Crystal, Functional, Remark, Static relative permittivity εr
amorphous Si95Al5 oxynitride with 50% N, r²SCAN, a learned potential made the glass, 6.599
melt-quenched amorphous Se₆₇Si₃₃, r²SCAN, a learned potential made the glass, 5.817
melt-quenched amorphous Si₀.₅₈Al₀.₃₅Ca₀.₀₇OxNy (N/(N+O) = 0.14), r²SCAN, a learned potential made the glass, 6.286
melt-quenched amorphous Zr₀.₇₄Al₀.₁₈Si₀.₀₈O₁.₉₁, r²SCAN, a learned potential made the glass, 20.311
amorphous Zr71Si15Ti14 oxide, r²SCAN, a learned potential made the glass, 20.009
melt-quenched amorphous Ge₄₆Se₂₇Te₂₇, r²SCAN, a learned potential made the glass, 23.576
melt-quenched amorphous Ga₂₇Ge₁₆Se₁₆Te₄₁, r²SCAN, a learned potential made the glass, 16.2
melt-quenched amorphous Si₀.₆₄Mg₀.₃₆OxNy (N/(N+O) = 0.34), r²SCAN, a learned potential made the glass, 7.742
melt-quenched amorphous Si₀.₉Li₀.₁O₁.₈₅, r²SCAN, a learned potential made the glass, 4.278
melt-quenched amorphous Si₀.₅₈Mg₀.₃₄Ca₀.₀₈OxNy (N/(N+O) = 0.24), r²SCAN, a learned potential made the glass, 7.716
melt-quenched amorphous Hf₀.₆₂Al₀.₂₃Si₀.₁₅O₁.₈₈₅, r²SCAN, a learned potential made the glass, 14.689
melt-quenched amorphous Hf₀.₅₅Y₀.₃₉Al₀.₀₆O₁.₇₇₅, r²SCAN, a learned potential made the glass, 18.016
amorphous In57Al35Zn8 oxide, r²SCAN, a learned potential made the glass, 14.155
melt-quenched amorphous Hf₀.₄₆Zr₀.₄Al₀.₁₄O₁.₉₃, r²SCAN, a learned potential made the glass, 20.593
melt-quenched amorphous La₀.₃₄Ti₀.₁₃Te₀.₅₃O₁.₈₃, r²SCAN, a learned potential made the glass, 18.6
melt-quenched amorphous Al₀.₃₆Si₀.₃₄Y₀.₃OxNy (N/(N+O) = 0.11), r²SCAN, a learned potential made the glass, 9.654
melt-quenched amorphous Ti₀.₅₈Nb₀.₃₃Zr₀.₀₉O₂.₁₆₅, r²SCAN, a learned potential made the glass, 28.6